## Ti₄MgC₃N₂ in P3m1, Cu as a dilute alloying solute
r²SCAN results
heat of solution of Cu: 0.79 eV
heat of solution of Cu at saturation: 0.91 eV
change of volume by one atom of Cu: 7.1 Å³
excess of the heat at saturation over that from the element: 0.12 eV

## C40 niobium disilicide in P6₂22, Ga as a dilute alloying solute
r²SCAN results
remark: it replaces Si
heat of solution at saturation: 0.20 eV
change of volume: 2.8 Å³ per solute atom

## PuCsSiS₄ in P1̄
r²SCAN+rVV10 results
mean Bader charge (Cs): 0.84 e
mean Bader charge (Pu): 1.87 e
mean Bader charge (Si): 2.70 e
mean Bader charge (S): -1.35 e

## AuNi₄Nb in F4̄3m
r²SCAN results
nearest neighbours (Ni–Ni): 2.36 Å
nearest neighbours (Nb–Ni): 2.77 Å
nearest neighbours (Ni–Au): 2.77 Å

## Bi₂CsF₇ in Cmmm, pressurized to 2.5 GPa
r²SCAN results
remark: without LO-TO splitting
highest zone-center phonon frequency: 477 cm⁻¹

## zinc rhodium oxide spinel
HSE06 results
theoretical least direct gap: 2.92 eV
experimental value: band gap 2.2 eV (spinel, approximate)

## CdSrH₄F₈ in F222
LDA results
remark: doubtful
hole mass (harmonic mean over directions): 6.668 m_e

## HfZrO4 in Pc, Ga on Hf's site next to Ga on Hf's site, an ordered alloy
HSE06 results
remark: the host may rearrange around Ga_Hf–Ga_Hf(+1); a lower state of Ga_Hf–Ga_Hf(+1) may be missing; shallow levels aren't counted
highest stable charge: 1 e

## low quartz (silicon dioxide)
r²SCAN results
specific heat at 300 K: 0.739 J/(g K)

## RbGeBr3 in Pna21, electrons
HSE06 with spin–orbit coupling results
highest power factor over relaxation time (with a coefficient of at least 100 microvolt per K, 300 K): 9.5 ×10¹⁰ W/(m K² s)

## Ti4SnC2Bi in P-6m2
r²SCAN results
resistivity times mean free path along worst axis: 59.5 ×10⁻¹⁶ Ω m²

## Ba3Pd2Sb4 in C2/m, (010) surface, ending in Ba3Pd2Sb4 over Ba3Pd2Sb4
r²SCAN+rVV10 results
surface energy: 0.79 J/m²

## TmN(100) covered by Ca₄Sb₂O(001)
r²SCAN+rVV10 results
work of separation: 0.816 J/m²
shortest distance across: 2.57 Å
interface dipole: 0.717 eV

## potassium lanthanum hexacyanoferrate(II) in P3̄1c
r²SCAN results
mean phonon frequency (K): 111 cm-1
mean phonon frequency (La): 109 cm-1
mean phonon frequency (Fe): 356 cm-1
mean phonon frequency (C): 735 cm-1
mean phonon frequency (N): 534 cm-1

## AuPd₃La₂As₄ in C222
PBEsol results
lattice constant a: 6.295 Å
lattice constant b: 6.303 Å
lattice constant c: 9.859 Å

## Au₂La₈Si in C2/m
r²SCAN results
volume: 31.0 Å³ per atom